Q: What does r²SCAN+D3(BJ)-ATM give for RbScTe2 in R-3m?
A: The unit cell volume (hexagonal axes, Z = 3) is 404.2 Å³.

Q: What does r2SCAN give for Ba4La2Cu6O13 in No. 69?
A: The unit cell volume is 1462 Å³ and the number of formula units Z is 4.

Task: estimate the LDA result for Pb2Sb2O5 in No. 164.
Answer: unit cell volume (Z = 1) 142.1 Å³

Task: estimate the HSE12s result for Ca2ScAg3 in No. 123.
Answer: unit cell volume 145.3 Å³ and number of atoms in the cell 6